First-principles data

Calculations on Hf1 S1 Se1 (P3m1) with rVV10 yield a unit cell volume of 218.0 Å³, a number of formula units Z of 3 and a volume per atom of 24.22 Å³.